Computed values

formula & space group & method & electronic DOS at the Fermi energy [per eV per atom] \\
\hline
Sr$_{2}$Pt$_{5}$Ag$_{5}$ & Pmmm, orthorhombic & r2SCAN & 0.31 \\
ZrIrGa & Pnma, orthorhombic & r2SCAN & 0.49 \\
Hf$_{3}$Ag$_{5}$ & P4/mmm, tetragonal & r2SCAN & 0.60 \\
MgPtSi & Pnma, orthorhombic & r2SCAN & 0.27 \\
La$_{6}$BiP$_{2}$S$_{3}$ & C2/m, monoclinic & r2SCAN+rVV10 & 0.37 \\
Ba$_{2}$Rh$_{4}$InSn & P$\bar{3}$m1, trigonal & r2SCAN & 0.42 \\
Ag$_{3}$Au$_{2}$Zn & Cmmm, orthorhombic & r2SCAN & 0.27 \\
SrPdBi & P-6m2 & r2SCAN+rVV10 & 0.45 \\